Simulation summary

Calculations on hexagonal niobium diboride with AM05 yield a unit cell volume of 27.19 Å³, a number of formula units Z of 1 and a volume per atom of 9.065 Å³.
Calculations on monoclinic Pb3S2Se in C2/c with PET-OMat-S (machine-learned potential) yield a conventional cell volume of 673.4 Å³, a number of atoms in the cell of 24 and a volume per atom of 28.06 Å³.
With DFT (PBEsol), we obtain for NbCo7 in Fm-3m a unit cell volume of 357.3 Å³ and a number of atoms in the cell of 32.
With DFT (PBE), we obtain for Cd4SeS3 in P-43m a unit cell volume (8 atoms) of 217.0 Å³ and a volume per atom of 27.12 Å³.
Calculations on CdZnO2 in Pmc21 with DFT (PBEsol) yield a cell volume of 111.2 Å³ and a number of formula units Z of 2.
With DFT-LDA, we obtain for monoclinic AlIn7P6As2 in Pm a volume of the conventional unit cell (16 atoms) of 394.8 Å³.
Calculations on cubic rubidium thallium copper hydride (RbTlCu2H4) in F-43m with DFT (PBEsol) yield a unit cell volume (32 atoms) of 439.4 Å³.
Calculations on orthorhombic radium scandium niobium oxide (Ra2ScNbO6) in Pma2 with r2SCAN meta-GGA yield a cell volume of 295.0 Å³ and a number of formula units Z of 2.